Calculated properties

r2SCAN+rVV10 predicts that BaSr5Po6 (C2/m) has a main component V$_{zz}$ of the EFG tensor at Ba of 0.191 ×10²¹ V/m², a quadrupole asymmetry parameter for barium of 0.63, an absolute value of eQV_zz/h at the barium nucleus of 1.09 MHz and a max. NQR freq. (Ba) of 0.581 MHz.

r2SCAN predicts that trigonal MgRhBi$_2$ (No. 164) has a main component V$_{zz}$ of the EFG tensor at Bi of 11.0 ×10²¹ V/m², a quadrupole asymmetry parameter for bismuth of 0.00, an absolute value of eQV_zz/h at the bismuth nucleus of 112 MHz and a max. NQR freq. (Bi) of 18.7 MHz.

r2SCAN+rVV10 predicts that rhombohedral Y$_8$AgGe$_3$Te$_4$ (No. 166) has a main component V$_{zz}$ of the EFG tensor at Ag of -2.31 ×10²¹ V/m², a quadrupole asymmetry parameter for silver of 0.00, a main component V$_{zz}$ of the EFG tensor at Ge of 2.62 ×10²¹ V/m², a quadrupole asymmetry parameter for germanium of 0.86, an absolute value of eQV_zz/h at the germanium nucleus of 12.4 MHz and a max. NQR freq. (Ge) of 1.94 MHz.

r2SCAN+rVV10 gives triclinic C$_{13}$H$_{20}$BNO$_2$ (No. 2) a main component V$_{zz}$ of the EFG tensor at B of -1.75 ×10²¹ V/m², a quadrupole asymmetry parameter for boron of 0.14, an absolute value of eQV_zz/h at the boron nucleus of 1.72 MHz, a max. NQR freq. (B) of 0.861 MHz, a main component V$_{zz}$ of the EFG tensor at N of -5.11 ×10²¹ V/m² and a quadrupole asymmetry parameter for nitrogen of 0.53.

r2SCAN gives orthorhombic AgHf$_2$TeO$_8$ (No. 65) a main component V$_{zz}$ of the EFG tensor at Ag of 12.0 ×10²¹ V/m², a quadrupole asymmetry parameter for silver of 0.22, a main component V$_{zz}$ of the EFG tensor at Hf of 21.5 ×10²¹ V/m², a quadrupole asymmetry parameter for hafnium of 0.28, an absolute value of eQV_zz/h at the hafnium nucleus of 1754 MHz and a max. NQR freq. (Hf) of 373 MHz.

r2SCAN predicts that tetragonal Y$_2$Sc$_2$BiP (No. 107) has a main component V$_{zz}$ of the EFG tensor at Sc of -2.57 ×10²¹ V/m², a quadrupole asymmetry parameter for scandium of 0.01, an absolute value of eQV_zz/h at the scandium nucleus of 13.7 MHz, a max. NQR freq. (Sc) of 2.93 MHz, a main component V$_{zz}$ of the EFG tensor at Bi of 11.4 ×10²¹ V/m² and a quadrupole asymmetry parameter for bismuth of 0.00.

r2SCAN predicts that Sr2Pt4SnAs3 (P-4m2) has a main component V$_{zz}$ of the EFG tensor at Sr of -1.39 ×10²¹ V/m², a quadrupole asymmetry parameter for strontium of 0.65, an absolute value of eQV_zz/h at the strontium nucleus of 10.3 MHz, a max. NQR freq. (Sr) of 1.65 MHz, a main component V$_{zz}$ of the EFG tensor at Sn of -15.2 ×10²¹ V/m² and a quadrupole asymmetry parameter for tin of 0.00.

r2SCAN gives Na2Ag2NpS4 (C2/m) a main component V$_{zz}$ of the EFG tensor at Na of 0.91 ×10²¹ V/m², a quadrupole asymmetry parameter for sodium of 0.15, an absolute value of eQV_zz/h at the sodium nucleus of 2.30 MHz, a max. NQR freq. (Na) of 1.15 MHz, a main component V$_{zz}$ of the EFG tensor at Ag of -3.56 ×10²¹ V/m² and a quadrupole asymmetry parameter for silver of 0.43.

r2SCAN+rVV10 predicts that monoclinic Ra$_2$SiSe$_2$S$_2$ (No. 11) has a main component V$_{zz}$ of the EFG tensor at Si of -1.20 ×10²¹ V/m², a quadrupole asymmetry parameter for silicon of 0.89, a main component V$_{zz}$ of the EFG tensor at S of 9.78 ×10²¹ V/m², a quadrupole asymmetry parameter for sulfur of 0.06, an absolute value of eQV_zz/h at the sulfur nucleus of 16.4 MHz and a max. NQR freq. (S) of 8.21 MHz.

r2SCAN+rVV10 gives monoclinic NaIn$_2$PaBr$_8$ (No. 10) a main component V$_{zz}$ of the EFG tensor at Na of -0.40 ×10²¹ V/m², a quadrupole asymmetry parameter for sodium of 0.82, an absolute value of eQV_zz/h at the sodium nucleus of 1.01 MHz, a max. NQR freq. (Na) of 0.561 MHz, a main component V$_{zz}$ of the EFG tensor at In of 8.71 ×10²¹ V/m² and a quadrupole asymmetry parameter for indium of 0.37.

r2SCAN+U gives orthorhombic RbNiScF$_6$ (No. 74) a main component V$_{zz}$ of the EFG tensor at Rb of -2.15 ×10²¹ V/m², a quadrupole asymmetry parameter for rubidium of 0.19, an absolute value of eQV_zz/h at the rubidium nucleus of 6.93 MHz, a max. NQR freq. (Rb) of 3.49 MHz, a main component V$_{zz}$ of the EFG tensor at Ni of -3.83 ×10²¹ V/m² and a quadrupole asymmetry parameter for nickel of 0.05.

r2SCAN+rVV10 gives NbHBr6 (P-1) a main component V$_{zz}$ of the EFG tensor at Nb of 11.6 ×10²¹ V/m², a quadrupole asymmetry parameter for niobium of 0.05, an absolute value of eQV_zz/h at the niobium nucleus of 90.1 MHz, a max. NQR freq. (Nb) of 15.0 MHz, a main component V$_{zz}$ of the EFG tensor at H of 0.52 ×10²¹ V/m² and a quadrupole asymmetry parameter for hydrogen of 0.23.

r2SCAN gives orthorhombic Pt$_3$Pb$_2$Se$_2$ (No. 63) a main component V$_{zz}$ of the EFG tensor at Se of -5.78 ×10²¹ V/m² and a quadrupole asymmetry parameter for selenium of 0.60.

r2SCAN+U gives orthorhombic TiF$_3$ (No. 65) a main component V$_{zz}$ of the EFG tensor at Ti of 9.77 ×10²¹ V/m², a quadrupole asymmetry parameter for titanium of 0.04, an absolute value of eQV_zz/h at the titanium nucleus of 58.4 MHz and a max. NQR freq. (Ti) of 12.5 MHz.

r2SCAN gives tetragonal CrRh$_8$ (No. 139) a main component V$_{zz}$ of the EFG tensor at Cr of -0.07 ×10²¹ V/m², a quadrupole asymmetry parameter for chromium of 0.00, an absolute value of eQV_zz/h at the chromium nucleus of 0.237 MHz and a max. NQR freq. (Cr) of 0.119 MHz.

r2SCAN gives orthorhombic Ca$_2$ZrS$_4$ (No. 55) a main component V$_{zz}$ of the EFG tensor at Ca of 2.15 ×10²¹ V/m², a quadrupole asymmetry parameter for calcium of 0.71, an absolute value of eQV_zz/h at the calcium nucleus of 2.12 MHz, a max. NQR freq. (Ca) of 0.431 MHz, a main component V$_{zz}$ of the EFG tensor at Zr of -6.36 ×10²¹ V/m² and a quadrupole asymmetry parameter for zirconium of 0.31.